Simulation summary

| compound | space group | system | functional | remark | result |
|---|---|---|---|---|---|
| Mn<sub>2</sub>Co<sub>21</sub>B<sub>6</sub> | No. 225 | - | r²SCAN | - | ρ 8.31 g cm⁻³; energy relative to the most stable decomposition products 44 meV/atom; atomisation energy per atom 5.04 eV/atom; electronic density of states at the Fermi level N(E<sub>F</sub>) 0.87 per eV per atom |
| In2TeS2 | I41md | - | r2SCAN+rVV10 | - | ρ 4.52 g cm⁻³; energy relative to the most stable decomposition products 36 meV/atom; atomisation energy per atom 3.39 eV/atom |
| La<sub>2</sub>O<sub>2</sub>Te | No. 164 | - | r²SCAN | - | ρ 6.42 g cm⁻³; energy relative to the most stable decomposition products 112 meV/atom; atomisation energy per atom 6.35 eV/atom |
| InNb<sub>3</sub>O<sub>6</sub> | No. 63 | - | r²SCAN | - | ρ 5.11 g cm⁻³; energy relative to the most stable decomposition products 205 meV/atom; atomisation energy per atom 6.18 eV/atom; electronic density of states at the Fermi level N(E<sub>F</sub>) 0.17 per eV per atom |
| Ag<sub>4</sub>Cd<sub>3</sub>Sn<sub>2</sub>Se<sub>9</sub> | No. 1 | spin-restricted | r2SCAN+rVV10 | - | ρ 5.72 g cm⁻³; atomisation energy per atom 3.06 eV/atom; electronic density of states at the Fermi level N(E<sub>F</sub>) 0.005 per eV per atom |
| Ba<sub>2</sub>MgPd<sub>6</sub> | No. 225 | - | r²SCAN | - | ρ 8.20 g cm⁻³; atomisation energy per atom 3.81 eV/atom; electronic density of states at the Fermi level N(E<sub>F</sub>) 0.244 per eV per atom |
| Ca<sub>3</sub>Ga<sub>4</sub>Al<sub>7</sub> | No. 12 | - | r²SCAN | - | ρ 3.58 g cm⁻³; energy relative to the most stable decomposition products 35 meV/atom; atomisation energy per atom 3.39 eV/atom; electronic density of states at the Fermi level N(E<sub>F</sub>) 0.24 per eV per atom |
| Sc<sub>16</sub>Cu<sub>32</sub>Ga<sub>15</sub>Al | No. 229 | spin-restricted | r²SCAN | - | ρ 6.89 g cm⁻³; atomisation energy per atom 4.08 eV/atom; electronic density of states at the Fermi level N(E<sub>F</sub>) 0.385 per eV per atom |
| a-Si<sub>0.78</sub>Zr<sub>0.22</sub>O<sub>0.348</sub>N<sub>1.101</sub> | - | - | r2SCAN+rVV10 | a learned potential made the glass | mass density 3.67 g cm⁻³ |
| amorphous Ge44As20Te36 | - | - | r2SCAN+rVV10 | a learned potential made the glass | mass density 5.334 g cm⁻³; Young modulus 31.046 GPa; mean coordination number ⟨r⟩ 3.077; mean bond distance 2.600 angstrom; formation energy 0.084 eV/atom |
| ZnSnO2F2 | Pmma | - | r²SCAN | - | ρ 5.92 g cm⁻³; energy relative to the most stable decomposition products 15 meV/atom; atomisation energy per atom 4.24 eV/atom |
| InB<sub>4</sub>N<sub>5</sub> | No. 8 | - | r²SCAN | - | ρ 5.122 g cm⁻³; average nearest-neighbor distance 1.613 angstrom; average nearest-neighbor distance around B (CN = 4) 1.621 angstrom |